Computed values

Calculations on AlAgCl₃Br (P1) (keeping the AgGaCl₃Br lattice) with DFT-PBEsol yield a lowest optical phonon at the zone centre (negative if imaginary) of 26.52 cm⁻¹, a mean electronic relative permittivity of 2.930 and a long-wavelength refractive index (mean over directions) of 1.712.

With DFT-r2SCAN, we obtain for Ga₂Ag₃Sr (C2/m) an interband ε2 (3 eV) of 4.6 and an interband ε2 (5 eV) of 5.4.